compound	symmetry	system	functional	HSE06 diffusion barrier for interstitial lithium along the most favourable path [eV]
bismuthinite (Bi2S3)	Pnma	ion: Li, by: interstitial, directions: 1	a search for hops corrected in HSE06 (with a learned potential, which alone relaxed some or all structures)	0.53